crystal	symmetry	functional	result
Rh2Au	P-3m1	r²SCAN-L	unit cell volume 46.15 Å³; number of atoms in the cell 3
PtSb$_{4}$	Ccce	GGA-PBEsol	unit cell volume (Z = 4) 494.0 Å³